Calculated properties

LaAg2BiS4 (P2/m, #10) by r²SCAN => volume of the unit cell (8 atoms) 182.6 Å³, volume per atom 22.82 Å³
Mo3Ru2Ni (P-6m2, #187) by HSE06 => volume of the unit cell (6 atoms) 83.12 Å³
CuBrCl5 (P-1, #2) by r²SCAN+rVV10 => volume of the unit cell (7 atoms) 198.7 Å³
La2RuAlO6 (P4/mmm, #123) by PET-OMat-S (machine-learned potential) => volume of the unit cell 118.3 Å³, number of atoms in the cell 10, volume per atom 11.83 Å³
KAlSi2S6 (P1, #1) by r²SCAN => volume of the unit cell 231.7 Å³, number of formula units Z 1
MgZnGeSiAs4 (I-4) by MACE-MPA-0+D3(BJ) (machine-learned potential) => volume of the unit cell 368.1 Å³, number of atoms in the cell 16
Ga2InP2As (Imm2, #44) by PET-OMAD-S (machine-learned potential) => volume of the unit cell (Z = 2) 270.9 Å³
spinel CdCr2O4 by r²SCAN+U => volume of the unit cell (56 atoms) 641.8 Å³, volume per atom 11.46 Å³
Pb3Sn2SeTe4 (R3m, #160) by PBEsol => volume of the unit cell (hexagonal axes, 30 atoms) 943.3 Å³
MoPt2Co (Cmcm) by MACE-MPA-0 (machine-learned potential) => volume of the unit cell 226.4 Å³, number of formula units Z 4
NbSiSe (P4/nmm, #129) by r²SCAN => volume of the unit cell 114.5 Å³, number of atoms in the cell 6
Na2SrGeS4 (R3c, #161) by r²SCANh => volume of the unit cell (hexagonal axes, Z = 18) 3361 Å³